Computed values

| Compound | Symmetry | Case | Method | Result |
|---|---|---|---|---|
| ZrMnO3 | R3c | (0001) plane strained biaxially by +1.5% | DFT (LDA) | magnetization M 0.00 Bohr magnetons per atom |
| HgO2 | C2/m | - | r2SCAN+rVV10 | E_hull 320 meV/atom; cohesive energy (E_coh) 2.15 eV per atom; density 9.05 g cm⁻³; formation energy E_f calculated with spin–orbit coupling (SOC) 0.003 eV per atom |